When Fe interstitial at the rough Si(001)/SiO<sub>2</sub> interface (2D concentration of 1.69×10¹⁴ atoms per cm²) is calculated with HSE06 hybrid DFT (remark: a nearly equal site gives another shift; an idealized interface; this method failed its lab check), the segregation energy (from the interior of Si) is 0.13 eV and the potential step from the dopant (rise of SiO2's bands against Si's) is -0.08 eV.

We ran HSE06 hybrid DFT on F as an interstitial at the interface of TiSi(001) on Si(111) (1.95×10¹⁴ per cm²) (remark: another sort of site lies lower; the contact is strongly strained; an idealized interface; the same calculation in r2SCAN failed its lab check) and found that its segregation energy (from the interior of Si) is -0.77 eV, its segregation energy (from the interior of TiSi) is -1.15 eV and its partition energy (inside TiSi less inside Si) is 0.38 eV.

We ran HSE06 hybrid DFT on Zn in place of Ga at the interface of Pt(311) on GaN(10-10) (2.02×10¹⁴ per cm²) (remark: the reference site may not be converged; this method puts another site lower; an idealized interface; the same calculation in r2SCAN failed its lab check on Si and Ge) and found that its segregation energy (from the interior of GaN) is -1.60 eV.

We ran r2SCAN meta-GGA on Pt_Ni substitutional defect at the interface between NiAl(001) and GaAs(001) (2D concentration of 1.56×10¹⁴ atoms per cm²) (remark: an idealized interface; this method failed its lab check on Si and Ge) and found that its segregation energy (from the interior of NiAl) is -0.13 eV and its shift of the electron barrier (doped less clean) is -0.04 eV.

We ran HSE06 hybrid DFT on P in place of Si at the interface of TiC(111) on 4H-SiC(000-1) (3.05×10¹⁴ per cm²) (remark: a nearly equal site gives another shift; the reference site may not be converged; an idealized interface; the same calculation in r2SCAN failed its lab check on Si and Ge) and found that its segregation energy (from the interior of 4H-SiC) is -0.18 eV.

When Al(001)/GaAs(001) interface with As termination and Zn on the Ga site (2D concentration of 1.56×10¹⁴ atoms per cm²) is calculated with r2SCAN meta-GGA (remark: the reference site may not be converged; an idealized interface; this method failed its lab check on Si and Ge), the segregation energy (from the interior of GaAs) is -0.43 eV.